DFT (r2SCAN) gives KRu2O8 (space group C2/m, #12) a field gradient Vzz (K) of 1.62 ×10²¹ V/m², a field gradient's asymmetry (K) of 0.41, a quadrupole coupling size (K) of 2.36 MHz, a highest NQR line (K) of 1.21 MHz, a field gradient Vzz (Ru) of -2.70 ×10²¹ V/m² and a field gradient's asymmetry (Ru) of 0.27. DFT (r2SCAN) gives MgZnAl3 (space group P21/m, #11) a field gradient Vzz (Mg) of -0.42 ×10²¹ V/m², a field gradient's asymmetry (Mg) of 0.57, a quadrupole coupling size (Mg) of 2.01 MHz, a highest NQR line (Mg) of 0.569 MHz, a field gradient Vzz (Zn) of 3.50 ×10²¹ V/m² and a field gradient's asymmetry (Zn) of 0.87.